With HSE06 hybrid DFT, we obtain for Li2CeSc2Se6 (lithium cerium scandium selenide) (C2/m, #12) a theoretical lowest direct bandgap of 1.98 eV and a theoretical band gap with SOC of 1.76 eV.
Calculations on NbV7Mo4 intermetallic (P-1, #2) with r2SCAN meta-GGA yield a partial DOS of Nb 4d states at EF per eV and Nb atom of 0.64, a partial DOS of V 3d states at EF per eV and V atom of 1.32 and a partial DOS of Mo 4d states at EF per eV and Mo atom of 0.50.